crystal & space group & method & net moment [μB/atom] & measured \\
\hline
BaGaPbH & P3m1 & HSE06 & 0.00 & - \\
o-FeLuO3 & - & r2SCANh & 0.00 & saturation moment per atom = 0.0108 μB (orthoferrite, in a saturating field, weak ferromagnetic moment of canted antiferromagnet) \\
AgCuO2 & C2/m & PBEsol & 0.00 & - \\
Mg3SiTe & P4/nmm & r2SCAN & 0.00 & - \\
TiHfZn2N4 & Pc & HSE06 & 0.00 & - \\
IrV3B4 & P-6m2 & r2SCAN & 0.00 & - \\
AlBe2MgN3 & P63mc & r2SCAN & 0.00 & - \\
Ce2SrBaO6 & P21/m & r2SCAN & 0.00 & - \\